DFT results

* cubic Ru4ScTh in F-43m, #216: r²SCAN total spin moment 0.00 μB per formula unit
* orthorhombic TiGeO4 in Pmmm, #47: r²SCAN total spin moment 0.00 μB per formula unit
* tetragonal AlNi2Cr in P4_2/mmc, #131: r²SCAN (remark: another spin order may be lower) total spin moment 4.43 μB per formula unit
* monoclinic Pt3Ta in P2_1/m, #11: r2SCAN+rVV10 total spin moment 0.00 μB per formula unit